First-principles data

BiRh2Se2 in P21/m by r2SCAN => states at the Fermi level per eV per atom of its element (Bi 6s) 0.056, states at the Fermi level per eV per atom of its element (Bi 6p) 0.30, states at the Fermi level per eV per atom of its element (Rh 4d) 0.60, states at the Fermi level per eV per atom of its element (Se 4p) 0.42
CaPd₂P₂ in I4/mmm, isolated Sn impurity by r2SCAN (remark: it replaces P) => heat of solution at saturation 0.94 eV, change of volume 15.2 Å³ per solute atom
ordered Rb₁.₅K₀.₅MnCl₄ in P3̄m1 by r2SCAN+U+rVV10 shifted to the HSE06 gap => onset of direct absorption at 1 per μm 5.39 eV, theoretical onset above band gap 0.16 eV, onset of direct absorption at 10 per μm 6.78 eV, direct absorption at 589 nm 0.00 per μm, efficiency of an ideal solar cell 0.5 μm thick by direct absorption 0.0 %
ordered CuGaSe₁.₅S₀.₅ in C2, under 1 GPa by HSE06 => lowest optical phonon at the zone centre (negative if imaginary) 65.11 cm⁻¹
Li2Tl3NpF9 in P-3m1 by HSE06 => theoretical least direct gap 3.79 eV
RbCeCuSe₃ in Cmcm by r2SCAN+rVV10 => density 5.29 g/cm³, energy above competing phases -52 meV/atom, cohesive energy 4.38 eV/atom
ordered CdSe₀.₇₅Te₀.₂₅ in Pc, Se-site Sb (Sb_Se) (site 1 of 3), 1/12 substitution by revPBE0 (remark: doubtful) => net spin moment of the cell 1 μB
ordered Cd₀.₅Zn₀.₅Se in R3m by r2SCAN+rVV10 => energy above hull 27 meV/atom, cohesive energy 2.85 eV/atom, density 5.51 g/cm³
amorphous Hf–Zr–Al–O–N (17 at.% Hf, 11 at.% Zr, 7.4 at.% Al, 60.1 at.% O and 4.5 at.% N) by r2SCAN (remark: a learned potential made the glass) => static dielectric constant 19.0
ordered Cs₀.₅Rb₀.₅ZnBi in P3̄m1 by PBEsol => lowest optical phonon at the zone centre (negative if imaginary) 31.46 cm⁻¹
Ca2AlTaO6 in P21/c by r2SCAN => energy of formation -3.4 eV/atom
Ba₅Gd₈Zn₄O₂₁ in I4/m by r2SCAN shifted to the HSE06 gap => onset of direct absorption at 1 per μm 5.33 eV, theoretical onset above band gap 0.58 eV, onset of direct absorption at 10 per μm 5.74 eV, direct absorption at 589 nm 0.00 per μm, efficiency of an ideal solar cell 0.5 μm thick by direct absorption 0.0 %
β-Si3N4 in P63/m, P on Si's site next to P on Si's site by r2SCAN (remark: some electrons of P_Si–P_Si(-4) may be the host's own; P_Si–P_Si(-4) may not be converged; some electrons of P_Si(-3) may be the host's own) => binding energy (positive if they attract) (P_Si(-3) + P_Si(-1) → P_Si–P_Si(-4)) -0.46 eV
Ca₂Au₅Zn₅ in Pmmm by r2SCAN => electrons per atom (filled shells, Au 5d) 9.8, band centre from the Fermi level (filled shells, Au 5d) -4.96 eV, electrons per atom (filled shells, Zn 3d) 10, band centre from the Fermi level (filled shells, Zn 3d) -7.68 eV
ordered Sn₀.₅Ge₀.₅PO₄ in C2/m, CB electrons by HSE06 with spin–orbit coupling => Seebeck coefficient at 300 K (doping 1e+18 per cm³) -469 μV/K, Seebeck coefficient at 300 K (doping 1e+19 per cm³) -283 μV/K, Seebeck coefficient at 300 K (doping 1e+20 per cm³) -162 μV/K, Seebeck coefficient at 300 K (doping 1e+21 per cm³) -93 μV/K
O in place of N at the interface of TiN(111) on GaN(10-10), 3.03×10¹⁴ per cm² by r2SCAN (remark: the contact is strongly strained; a lone dopant may differ; an idealized interface; this method failed its lab check on Si and Ge) => energy relative to the main interface site (in place of N, in the interior of TiN) 1.68 eV
tetragonal MnIr(110)/trigonal PtSe₂(0001) interface by r2SCAN+rVV10 => work of separation 1.90 J/m², shortest distance across 2.36 Å, contact potential -0.125 eV
SrAg₂SnBr₆ in R3̄ by r2SCAN => r2SCAN gap without the coupling 3.06 eV
C₃₂H₂₈Cl₂CuN₄ in P1̄ by r2SCAN+rVV10 => nearest neighbours (H–C) 1.08 Å, nearest neighbours (N–C) 1.32 Å, nearest neighbours (C–C) 1.38 Å, nearest neighbours (N–Cu) 1.95 Å, nearest neighbours (Cu–Cl) 2.30 Å
ordered BCl₁.₅I₁.₅ in P6̄, under 1 GPa by HSE06+D3 => theoretical smallest direct gap 3.717 eV
CaPt₅Si₃ in Cmcm by r2SCAN => nearest neighbours (Pt–Si) 2.27 Å, nearest neighbours (Ca–Si) 3.33 Å
CsNiNp₂S₄ in Cmcm by r2SCAN => states at the Fermi level per eV per atom of its element (Ni 3d) 1.08, states at the Fermi level per eV per atom of its element (Np 6d) 0.10, states at the Fermi level per eV per atom of its element (Np 5f) 0.46, states at the Fermi level per eV per atom of its element (S 3p) 0.11
FeOCl in Pmmn by PBE (remark: from a calculation that gave no moduli) => elastic constant C11 105 GPa, elastic constant C12 44.1 GPa, elastic constant C13 1.3 GPa, elastic constant C33 3.2 GPa, elastic constant C44 0.3 GPa, elastic constant C66 40.9 GPa
La₇PN₅ in Cmcm by r2SCAN => mean Bader charge (La) 1.56 e, mean Bader charge (P) -1.81 e, mean Bader charge (N) -1.83 e